Compound  Symmetry  System  Theory  Electronic heat capacity coefficient γ [mJ/(mol K²)]
CoAlSi  P4/nmm  -  PBEsol+DMFT  3.960
Ru3Ni5  Cmmm  on the lattice of Fe3Ni5  PBEsol+DMFT  38.120